crystal	symmetry	method	remark	enthalpy of formation [eV atom⁻¹]	expt.
Ba3IrAu	R3	optB86b-vdW	-	-0.41	-
Be2SiO4	R-3	r2SCAN	-	-3.01	formation enthalpy = -2149.3 kJ/mol (298.15 K)
TaFe2Zn	Fm-3m	r2SCAN	-	0.07	-
Ni5CoCu4Bi2	Cm	r2SCAN	doubtful: it relaxed to a cell whose proportions differ from the given one's by over 8%	0.20	-
LiB	P6_3/mmc	r2SCAN	-	-0.21	-
Rb3Ca2Cl7	I4/mmm	r2SCAN+rVV10	-	-2.57	-
K3Sc2RhO6	C2/m	r2SCAN	-	-2.42	-
ordered In0.25Ga0.5Al0.25P	Pm	WC	doubtful: it includes the strain energy of another functional's geometry	-0.38	-
ordered Cd0.75Mg0.25Se	R3m	HSE06	-	-0.92	-
Sr3ZnN2O	P4/mmm	vdW-DF2	-	-1.66	-
Zn2CrO4	Imma	r2SCAN+U	-	-1.83	-
1:2 ordered perovskite Ba3MgTa2O9	-	revPBE	-	-2.85	-
MnCoGe	P6_3/mmc	HSE06	doubtful: it includes the strain energy of another functional's geometry	-0.06	-
PbLaPSe	R3m	PBEsol+D3(BJ)	doubtful: it includes the strain energy of another functional's geometry	-1.04	-
CdZn5O6	P3m1	BLYP	-	-1.51	-
Ca2LaAu2	Pmmn	r2SCAN	-	-0.68	-